Formula	Symmetry	Theory	Principal component of the electric field gradient at the oxygen site [×10²¹ V/m²]	Asymmetry parameter of the electric field gradient at O	Magnitude of e²qQ/h at the O site [MHz]	Maximum oxygen nuclear quadrupole resonance (NQR) frequency [MHz]
IrPbK3O6	R-3c	r²SCAN	-7.00	0.82	4.34	1.18